Compound, Space group, Theory, Result
Ir2CoS5, "P21/m, no. 11", HSE06+D3, ΔH_f -0.64 eV per atom
CaSr3F8, "I4/mmm, no. 139", r2SCAN, ⟨V_Bader⟩(Sr) 16.2 Å^3; ⟨V_Bader⟩(Ca) 11.8 Å^3; ⟨V_Bader⟩(F) 15.5 Å^3